First-principles data

Calculations on ordered AgAlTe0.5Se1.5 [C2] with r²SCAN+rVV10 yield a second-order elastic constant C44 of 22.0 GPa, a second-order elastic constant C55 of 14.3 GPa, a second-order elastic constant C66 of 21.9 GPa, a second-order elastic constant C15 of -7.6 GPa, a second-order elastic constant C25 of 0.9 GPa and a second-order elastic constant C35 of 3.3 GPa.

With r2SCAN, we obtain for Tb2CuS2O12H4 [P21/c] a second-order elastic constant C46 of -8.3 GPa.

With r2SCAN, we obtain for Pd8Si2P [C2/m] a second-order elastic constant C46 of 21.0 GPa.

Calculations on ordered Ca3Sb1.5P0.5 [P21/c] with r²SCAN+rVV10 yield a second-order elastic constant C11 of 59.3 GPa, a second-order elastic constant C12 of 31.7 GPa, a second-order elastic constant C13 of 21.2 GPa, a second-order elastic constant C22 of 77.1 GPa, a second-order elastic constant C23 of 25.4 GPa and a second-order elastic constant C33 of 50.1 GPa.

With r²SCAN+rVV10, we obtain for FeTlSe2 [C2/m] a second-order elastic constant C11 of 35.2 GPa, a second-order elastic constant C12 of 12.4 GPa, a second-order elastic constant C13 of 16.8 GPa, a second-order elastic constant C22 of 63.2 GPa, a second-order elastic constant C23 of 20.9 GPa and a second-order elastic constant C33 of 37.4 GPa.

With r²SCAN+U+rVV10, we obtain for C14H28CoN2O12 [P-1] a second-order elastic constant C45 of 0.3 GPa, a second-order elastic constant C46 of 0.0 GPa and a second-order elastic constant C56 of 0.2 GPa.

Calculations on LaYNiPd [Amm2] with r2SCAN yield a second-order elastic constant C11 of 99.4 GPa, a second-order elastic constant C12 of 63.2 GPa, a second-order elastic constant C13 of 69.2 GPa, a second-order elastic constant C22 of 95.6 GPa, a second-order elastic constant C23 of 57.4 GPa and a second-order elastic constant C33 of 100 GPa.

With r2SCAN, we obtain for Ag2SbBS4 [Pmn21] a second-order elastic constant C11 of 150 GPa, a second-order elastic constant C12 of 35.2 GPa, a second-order elastic constant C13 of 38.7 GPa, a second-order elastic constant C22 of 80.1 GPa, a second-order elastic constant C23 of 35.5 GPa and a second-order elastic constant C33 of 108 GPa.

Calculations on CoFeZr4 [I422] with r2SCAN yield a second-order elastic constant C11 of 151 GPa, a second-order elastic constant C12 of 120 GPa, a second-order elastic constant C13 of 67.2 GPa, a second-order elastic constant C33 of 184 GPa, a second-order elastic constant C44 of 30.2 GPa and a second-order elastic constant C66 of 37.0 GPa.

With r2SCAN, we obtain for NiNb3Si3 [C2/m] a second-order elastic constant C46 of 7.1 GPa.

With r2SCAN, we obtain for Ga2Y3 [P4/mbm] a second-order elastic constant C11 of 109 GPa, a second-order elastic constant C12 of 35.0 GPa, a second-order elastic constant C13 of 51.1 GPa, a second-order elastic constant C33 of 93.6 GPa, a second-order elastic constant C44 of 53.3 GPa and a second-order elastic constant C66 of 47.6 GPa.

With r2SCAN, we obtain for InCu2 [Fd-3m] a second-order elastic constant C11 of 184 GPa, a second-order elastic constant C12 of 87.7 GPa and a second-order elastic constant C44 of 61.5 GPa.